Ag$_{7}$Hf$_{6}$F$_{31}$ (#148) / DFT-r2SCAN / shear modulus 28.9 GPa / modulus of elasticity 78.6 GPa / Poisson's ratio ν 0.36 / D$_{calc}$ 7.38 g/cc / modulus of hydrostatic compression 90.8 GPa / A^U 0.17
TlCd$_{3}$(CO$_{3}$)$_{4}$ (#155) / DFT-HSE06 / largest sphere-integrated Tl moment magnitude 0.26 μB
Mg$_{8}$AuZn$_{2}$ (#12) / DFT-r2SCAN / density of states at the Fermi level 0.29 per eV per atom
YFeNiSi$_{2}$ (#119) / DFT-r2SCAN / shear modulus 81.5 GPa / modulus of elasticity 202 GPa / Poisson's ratio ν 0.24 / D$_{calc}$ 5.72 g/cc / modulus of hydrostatic compression 128 GPa / A^U 0.12
Co$_{3}$Cu (#44) / EAM (force field) / θ$_{D}$ from the mean sound velocity 403.3 K
SrHN (010) surface (#62), thickness t = 7.8 Å / DFT-HSE06 (remark: doubtful: it includes the strain energy of another functional's geometry) / surface formation energy 0.7 J/m²
EuPaP$_{2}$ (#166) / DFT-r2SCAN / average volume per atom 24 A^3/atom
AuSbS$_{2}$ (#2) / r²SCAN+rVV10 / effective mass of electrons at an angle of 11° to [1$\bar{1}$0] 0.29 m₀ / effective mass of electrons at an angle of 10° to [111] 0.46 m₀ / effective mass of electrons at an angle of 13° to [10$\bar{1}$] 0.69 m₀
Zr$_{2}$Co (#12) / DFT-r2SCAN / unscreened Drude ħω_p 3.35 eV / minimum Drude plasma frequency over polarization directions 2.55 eV / position of the lowest plasmon resonance 16.58 eV / quasi-static Q$_{LSPR}$ (−ε$_{1}$/ε$_{2}$) at 633 nm 0.04 / opaque-surface solar absorptance α$_{sol}$ 39 % / luminous transmittance of a 10 nm thick film 18 %
LaPtInGa$_{2}$ (#129) / DFT-r2SCAN / unscreened Drude ħω_p 4.71 eV / minimum Drude plasma frequency over polarization directions 2.87 eV / position of the lowest plasmon resonance 12.99 eV / quasi-static Q$_{LSPR}$ (−ε$_{1}$/ε$_{2}$) at 633 nm 0.14 / opaque-surface solar absorptance α$_{sol}$ 39 % / luminous transmittance of a 10 nm thick film 20 %
CaTa2O6 (Pnma), O 1s core level, reference: IrO2, in space group 136 / DFT-r2SCAN / VBM-referenced binding energy (BE) 527.70 eV / XPS chemical shift -2.30 eV / initial-state core-level shift -3.82 eV / final-state contribution to the CLS 1.51 eV
Li/β-Ga$_{2}$O$_{3}$($\bar{2}$01) / DFT-r2SCAN / interface energy -6.61 J/m²
CdZnSn2Sb4 (I-4) / SevenNet-l3i5 (machine-learned potential) / average volume per atom 34 A^3/atom
Ge$_{8}$Te$_{7}$Se (#160), As$_\text{Ge}$ center, at (0, 0, 0.5), Wyckoff 3a / r²SCAN+rVV10 with HSE06 band edges / unpaired-spin count for q = +1 0.00 / unpaired-spin count for q = 0 1
Sr$_{3}$AgZn (#11) / r²SCAN with the coupling to phonons / Sommerfeld coefficient γ (r2SCAN, SOC-corrected where applicable) 10.59 mJ/(mol K²)
Pb2ZnSi2O7 (P-421m), (001) surface / DFT-r2SCAN / E$_{ads}$(H$_{2}$O) -0.62 eV
Li$_{4}$Sc$_{2}$O$_{5}$ (#160) / DFT-r2SCAN / enthalpy of formation -2.8 eV atom⁻¹
Y$_{2}$Hf$_{2}$O$_{5}$S$_{2}$ (#139), n-type carriers / HSE06 with spin–orbit coupling / Seebeck coefficient α for a doping density of 1e+18/cm³ at 900 K -577 uV/K / Seebeck coefficient α for a doping density of 1e+19/cm³ at 900 K -379 uV/K / Seebeck coefficient α for a doping density of 1e+20/cm³ at 900 K -186 uV/K / Seebeck coefficient α for a doping density of 1e+21/cm³ at 900 K -74 uV/K
MgMn$_{2}$Br$_{6}$ (#12) / r²SCAN+U+rVV10 / elastic stiffness constant C$_{46}$ 7.8 GPa
Ba$_{2}$MgGa$_{2}$P$_{4}$ (#12) / HSE06 with spin–orbit coupling / intrinsic Seebeck coefficient at 600 K with DOS scattering -484 uV/K / intrinsic Seebeck coefficient at 900 K with DOS scattering -336 uV/K
YV$_{2}$Pd$_{9}$ (#123) / DFT-r2SCAN / average volume per atom 15 A^3/atom
Mg$_{4}$PdAu$_{5}$ (#12) / DFT-r2SCAN / absorptive part of the interband relative permittivity at 3 eV 5.7 / absorptive part of the interband relative permittivity at 5 eV 3.8
Li$_{6}$Bi$_{2}$SC$_{4}$O$_{16}$ (#203) / DFT-HSE06 / calculated bandgap 0.0 eV
Ba$_{6}$AuIn$_{2}$N (#14) / DFT-r2SCAN / barium 5p occupation number per atom 6.0 / centroid of the occupied Ba 5p PDOS (E$_{F}$ = 0) -14.16 eV / gold 5d occupation number per atom 9.9 / centroid of the occupied Au 5d PDOS (E$_{F}$ = 0) -4.97 eV / indium 5s occupation number per atom 1.7 / centroid of the occupied In 5s PDOS (E$_{F}$ = 0) -4.82 eV
Rh$_{2}$GaAl (#123) / DFT-r2SCAN / D$_{calc}$ 9.40 g/cc / energy above the convex hull of competing phases 2 meV per atom / atomization energy per atom 5.26 eV atom⁻¹ / DOS(E$_{F}$) 0.27 per eV per atom
Dy2Mn3Si5 (P4/mnc) / DFT-r2SCAN / density of states at the Fermi level 0.40 per eV per atom
TmNbO$_{4}$ (#15), p-type conduction / r²SCAN with spin–orbit coupling / Seebeck coefficient α for a doping density of 1e+18/cm³ at 900 K 812 uV/K / Seebeck coefficient α for a doping density of 1e+19/cm³ at 900 K 614 uV/K / Seebeck coefficient α for a doping density of 1e+20/cm³ at 900 K 417 uV/K / Seebeck coefficient α for a doping density of 1e+21/cm³ at 900 K 228 uV/K
Sr2CeThP4 (P2/m) / r²SCAN+rVV10 / energy offset between the first and second valence bands 0.00 eV
CuNpO2(TeO3)2 (P-1) / r²SCAN+rVV10 / nearest-neighbour Te–O distance 1.88 angstrom / nearest-neighbour Np–O distance 1.89 angstrom / nearest-neighbour Cu–O distance 1.92 angstrom
NiCoTe3 (P312) / r²SCAN+rVV10 (remark: the magnetic order is undecided) / magnetic moment per atom 0.0 Bohr magnetons per atom
CaPdP (#187) / DFT-r2SCAN / unscreened Drude ħω_p 5.12 eV / minimum Drude plasma frequency over polarization directions 0.69 eV / position of the lowest plasmon resonance 3.66 eV / transparency window width above the plasmon energy 0.00 eV / opaque-surface solar absorptance α$_{sol}$ 47 %
C$_{16}$H$_{22}$N$_{2}$O$_{4}$S (#1) / r²SCAN+rVV10 / nitrogen 2p occupation number per atom 3.7 / occupied N 2p band center relative to the valence band maximum -4.75 eV / sulfur 3p occupation number per atom 3.8 / occupied S 3p band center relative to the valence band maximum -3.84 eV